crystal & space group & theory & static dielectric constant for point-charge screening \\
\hline
LiCaLuMgS4 & P2/m & PBEsol & 16.0 \\